Simulation summary

Lu3TlN (Pm-3m) | DFT-r2SCAN | line resistivity at 8 nm linewidth and 300 K (square cross-section, r2SCAN): 49.1 μΩ cm
ZrNbGa₆ (P4/mmm) | DFT-r2SCAN | line resistivity at 8 nm linewidth and 300 K (square cross-section, r2SCAN): 48.0 μΩ cm
CaNi₂B₂N (I4/mmm) | DFT-r2SCAN | line resistivity at 8 nm linewidth and 300 K (square cross-section, r2SCAN): 35.3 μΩ cm
MoPt (Pmma) | DFT-r2SCAN | line resistivity at 8 nm linewidth and 300 K (square cross-section, r2SCAN): 17.5 μΩ cm
α-Ta₂C | DFT-r2SCAN | line resistivity at 8 nm linewidth and 300 K (square cross-section, r2SCAN): 39.2 μΩ cm
YPaPt₄ (I4mm) | DFT-r2SCAN | line resistivity at 8 nm linewidth and 300 K (square cross-section, r2SCAN): 20.0 μΩ cm
LiRuAs (P4/nmm) | DFT-r2SCAN | line resistivity at 8 nm linewidth and 300 K (square cross-section, r2SCAN): 30.9 μΩ cm
ZnAl (P4/nmm) | DFT-r2SCAN | line resistivity at 8 nm linewidth and 300 K (square cross-section, r2SCAN): 8.9 μΩ cm
PdAu (P6̄m2) | DFT-r2SCAN | line resistivity at 8 nm linewidth and 300 K (square cross-section, r2SCAN): 11.7 μΩ cm
MgAu₅ (P6̄2m) | DFT-r2SCAN | line resistivity at 8 nm linewidth and 300 K (square cross-section, r2SCAN): 16.9 μΩ cm
KRh₂As₂ (I4/mmm) | DFT-r2SCAN | line resistivity at 8 nm linewidth and 300 K (square cross-section, r2SCAN): 32.7 μΩ cm